Simulation summary

Q: What does r2SCAN+rVV10 give for Na5Cu2Cl8 (space group Immm)?
A: The calculated density is 2.68 g/cm³, the energy above the convex hull of competing phases is 44 meV/atom and the cohesive energy is 3.26 eV/atom.

Task: estimate the r²SCAN result for Li4BeAl3 (space group #115).
Answer: calculated density 1.69 g/cm³, cohesive energy 2.74 eV/atom and electronic density of states at the Fermi level N(E_F) 0.172 per eV per atom